Calculated properties

According to r2SCAN, HgCr2O4 (space group Fd-3m) has a magnetic moment of 6.00 μB per formula unit. At the r2SCAN level, B4As3P (space group Pmc21) shows a magnetic moment of 0.00 μB per formula unit. According to rSCAN, TaTi$_{4}$CN$_{4}$ (space group P3m1) (remark: another spin order may be lower) has a magnetic moment of 1.86 μB per formula unit. At the r2SCAN+rVV10 level, marcasite LiO$_{2}$ (space group Pnnm) shows a magnetic moment of 0.00 μB per formula unit. At the r2SCAN level, GdNi$_{3}$B$_{2}$ (space group P6/mmm) shows a magnetic moment of 7.8 μB per formula unit. At the r2SCAN level, CrNbN$_{2}$ (space group Fd-3m) (remark: another spin order may be lower) shows a magnetic moment of 2.36 μB per formula unit. According to r2SCAN+rVV10, BaBiF5 (space group P21/c) has a magnetic moment of 0.00 μB per formula unit. According to PBE, MnSnS$_{2}$ (space group C2/m) has a magnetic moment of 0.00 μB per formula unit. According to r2SCAN+rVV10, LiP$_{3}$ (space group Cmcm) has a magnetic moment of 0.00 μB per formula unit. At the r2SCAN level, ScSe (space group P6$_{3}$/mmc) shows a magnetic moment of 0.00 μB per formula unit. At the r2SCAN level, ScGeH (space group I41/amd) shows a magnetic moment of 0.00 μB per formula unit. At the PBE level, CaLa$_{2}$C (space group R-3m) shows a magnetic moment of 0.00 μB per formula unit. According to PBEsol, ZrMnCu$_{2}$ (space group P4mm) (remark: another spin order may be lower) has a magnetic moment of 3.20 μB per formula unit. At the r2SCAN level, ScCoBi (space group F-43m) shows a magnetic moment of 0.00 μB per formula unit. At the PBEsol level, ScSn$_{2}$NbO$_{6}$ (space group R3m) shows a magnetic moment of 0.00 μB per formula unit. At the r2SCAN level, Fe$_{2}$Mo$_{3}$N$_{6}$ (space group Cm) shows a magnetic moment of 0.00 μB per formula unit. At the PBE+U level, hexagonal RbNiF3 (space group P63/mmc) shows a magnetic moment of 0.00 μB per formula unit. According to PBE, NaLuSi$_{2}$O$_{6}$ (space group C2/c) has a magnetic moment of 0.00 μB per formula unit. According to r2SCAN+U, Ca$_{3}$Ni$_{3}$(AsO$_{4}$)$_{4}$ (space group P2$_{1}$/c) has a magnetic moment of 0.00 μB per formula unit. At the SCAN+rVV10 level, NaCrO$_{2}$ (space group C2/m) shows a magnetic moment of 0.00 μB per formula unit. According to r2SCAN, YCoPd$_{2}$Ga$_{4}$ (space group R-3m) has a magnetic moment of 0.00 μB per formula unit. At the r2SCAN level, CuGe$_{2}$P$_{3}$ (space group Cc) shows a magnetic moment of 0.00 μB per formula unit. At the r2SCAN+U+rVV10 level, FeHfBr$_{6}$ (space group C2/c) shows a magnetic moment of 0.00 μB per formula unit. At the PBE level, BeNi2TbSi (space group #107) (remark: 4f moments left out) shows a magnetic moment of 0.00 μB per formula unit. According to r2SCAN, Dy5Hg2Sn (space group I4/mcm) (remark: 4f moments left out) has a magnetic moment of 0.00 μB per formula unit. At the r2SCAN+rVV10 level, GaCl3 (space group P-31m) shows a magnetic moment of 0.00 μB per formula unit. At the r2SCAN level, FeInO$_{3}$ (space group Pna2$_{1}$) shows a magnetic moment of 0.00 μB per formula unit. According to r2SCAN+rVV10, MgGe$_{4}$Se$_{5}$ (space group R-3m) has a magnetic moment of 0.00 μB per formula unit. At the r2SCAN level, GdRh$_{4}$Cd$_{5}$ (space group P4/m) shows a magnetic moment of 7.02 μB per formula unit. According to r2SCAN, LiPt$_{3}$Sn$_{2}$ (space group P-3m1) has a magnetic moment of 0.00 μB per formula unit. At the r2SCAN+rVV10 level, GaAlN$_{2}$ (space group P3m1) shows a magnetic moment of 0.00 μB per formula unit. According to r2SCAN, Pt$_{2}$HgZn (space group Pmmm) has a magnetic moment of 0.00 μB per formula unit.